Calculated properties

r²SCAN run on Ru2CrSb (Fm-3m, #225) finished: reflectance (450 nm) = 54 %, reflectance (550 nm) = 55 %, reflectance (633 nm) = 54 %, reflectance (650 nm) = 53 %